DFT results

At the r2SCAN+rVV10 level, Fe2IrGa [F-43m] shows a total spin moment per formula unit of 5.74 μB.
At the r2SCAN+SOC level, MnKF2Cl2 [P4/mmm] shows a magnetic moment per formula unit of 4.00 μB.
According to DFT-r2SCAN, KAlGe [P4/nmm] has a net magnetic moment per f.u. of 0.00 μB.
According to DFT-PBE, Ca2C6Te [P-3m1] has a net magnetic moment per f.u. of 0.00 μB.
At the DFT-r2SCAN level, Ti2ScNaN4 [R-3m] shows a total spin moment of 0.00 μB per formula unit.
At the DFT-r2SCAN level, KYb3F10 [Fm-3m] shows a magnetic moment of 3.00 μB/formula unit.
According to r2SCAN+rVV10, P2-type sodium cobalt oxide has a magnetic moment of 0.00 μB per formula unit.
According to r2SCAN+rVV10, vacancy-ordered double perovskite cesium hexabromotellurate has a net moment per formula unit of 0.00 μB.
According to r2SCAN+rVV10, CoWHfSi2 [I-4m2] (remark: another spin order may be lower) has a magnetic moment per formula unit of 1.96 μB.
At the DFT-r2SCAN level, GeF2 [P212121] shows a magnetic moment of 0.00 μB per formula unit.
At the PBE+D3(BJ) level, V2ZrSSe5 [P3m1] (remark: another spin order may be lower) shows a net moment per formula unit of 1.98 μB.
According to r2SCAN+U, manganese bromide (MnBr2) [R3m] has a total magnetic moment per formula unit of 2.50 μB.
At the DFT-PBE level, ScYCe2O6 [P3m1] (remark: another spin order may be lower) shows a total magnetic moment per formula unit of 2.0 μB.
At the revTPSS level, Fe3CoNi [R3m] (remark: another spin order may be lower) shows a net moment per formula unit of 9.79 μB.
At the DFT-r2SCAN level, Ga4RhSrGe2 [P4/mmm] shows a net moment per formula unit of 0.00 μB.
At the r2SCAN+rVV10 level, HfZr2Se4S2 [C2/m] shows a net moment per formula unit of 0.00 μB.
At the DFT-r2SCAN level, barium monoxide (BaO) [P6_3/mmc] shows a magnetic moment of 0.00 μB per formula unit.
At the r2SCAN+rVV10 level, smirnite (Bi2O5Te) shows a magnetic moment per formula unit of 0.00 μB.
At the DFT-r2SCAN level, Pt2Ni3 [R-3m] shows a net moment per formula unit of 0.00 μB.
According to DFT (LDA), Cr2NiSe4 [Fd-3m] (remark: doubtful) has a net magnetic moment of 4.43 μB per formula unit.
At the DFT-HSE06 level, cubic BZO shows a magnetic moment per formula unit of 0.00 μB.
According to r2SCAN+rVV10, Zr2CrN [R-3m] (remark: another spin order may be lower) has a net moment of 4.00 μB/formula unit.
At the r2SCAN+rVV10 level, LaBaF5 [C2/c] shows a total magnetic moment per formula unit of 0.00 μB.
According to DFT-r2SCAN, Sr3BiBr3 [Pm-3m] has a net magnetic moment of 0.00 μB per formula unit.